We ran DFT (r2SCAN) on Bi2 Fe1 O6 Ru1 (#146) (remark: another spin order may be lower) and found that its net moment is 4.87 μB/formula unit.